DFT results

## AgAl3As2Te2 [P-4m2], Te on As's site, in the growth that favours it most
r2SCAN+rVV10 with HSE06 band edges results
defect formation enthalpy with the Fermi energy at midgap: 0.69 eV

## ScPS2Se2 [C2]
r2SCAN+D3(BJ) results
average electron effective mass: 0.97 m_0